- monoclinic RhNbO₄ (P2/c, #13): HSE06 calculated band-gap energy 1.97 eV
- orthorhombic LaBiAl₂O₆ (Imm2, #44): HSE06 calculated band-gap energy 4.78 eV
- monoclinic Sr₃Co₂O₆ (C2, #5): r2SCAN+U calculated band-gap energy 0.00 eV
- monoclinic Y₂MgF₈ (C2/m, #12): HSE06 calculated band-gap energy 9.57 eV
- foordite (tin niobate): G0W0 with spin-orbit coupling calculated band-gap energy 3.04 eV [experimental value: optical gap = 2.3 eV (powder, diffuse reflectance)]
- monoclinic V₂Zr₂S₅Se₃ (Pm, #6): r2SCAN+D3(BJ) calculated band-gap energy 0.00 eV
- orthorhombic Pb₂HfS₄ (Pbam, #55): mBEEF calculated band-gap energy 1.71 eV
- rhombohedral Sc₄IrCoAu₂ (R-3m, #166): PBEsol+DMFT calculated band-gap energy 0.00 eV
- Sc3Te3Se (I4132): HSE06 calculated band-gap energy 0.00 eV
- C8H10N2O6 (P1), at 3 GPa: evGW0@r2SCAN calculated band-gap energy 5.35 eV
- Ga5H9 (I4mm), at 2 GPa: HSE06+D3 calculated band-gap energy 2.87 eV
- tetragonal Pt₈In (I4/mmm, #139): r2SCAN calculated band-gap energy 0.00 eV
- triclinic MnZrV₂O₆ (P1, #1): HSE06 calculated band-gap energy 2.47 eV
- tetragonal Ca₃Mn₂Ge₃O₁₂ garnet: HSE06 calculated band-gap energy 2.87 eV
- Pb2Np3S8 (C2/m): r2SCAN+rVV10 calculated band-gap energy 0.89 eV
- trigonal CuAsTeO₆ (P-31c, #163): HSE06 calculated band-gap energy 0.30 eV
- monoclinic KCrP₂Se₅S₂ (C2, #5): HSE06 calculated band-gap energy 2.67 eV
- Li2In2Te3S (C2): GW (G0W0 from r2SCAN) calculated band-gap energy 2.64 eV
- orthorhombic C₂H₂N₂S (Pnma, #62), at 2 GPa: HSE06+D3(BJ) calculated band-gap energy 3.15 eV
- Cs2BeVS4 (Fddd): HSE06 calculated band-gap energy 1.36 eV
- orthorhombic MgHg₂Se₂S (Cmc2₁, #36): HSE06 calculated band-gap energy 1.28 eV
- Fe2OsB3 (R32): HISS calculated band-gap energy 0.00 eV
- monoclinic Cs₂CAs₂ (C2/m, #12): DD-r2SCANH calculated band-gap energy 2.89 eV
- triclinic C₁₄H₁₂N₂O₄ (P-1, #2): r2SCAN+D3(BJ) calculated band-gap energy 3.17 eV